compound & symmetry & case & theory & result \\
\hline
LiAgSrCl$_{4}$ & No. 74 & - & r2SCAN+rVV10 & average electron effective mass 0.50 m0 \\
Mg$_{2}$TaN$_{3}$ & No. 12 & Mg vacancy, Wyckoff position 2d (0, 0.5, 0.5), growth conditions most favorable for the defect & r2SCAN with HSE06 band edges & E$_{f}$(q = +4, E$_{F}$ = E$_{VBM}$) 2.14 eV; E$_{f}$(q = -2, E$_{F}$ = E$_{VBM}$) 5.09 eV \\
Sr$_{8}$Sb$_{5}$Te & No. 82 & Ge-on-Sb substitution (site 1 of 2), 1 out of 10 & PBEsol & substitutional energy 1.7 eV \\
Fe$_{4}$PdAl$_{5}$ & No. 123 & - & r2SCAN & worst-axis ρ$_{0λ}$ 64.8 ×10⁻¹⁶ Ω m² \\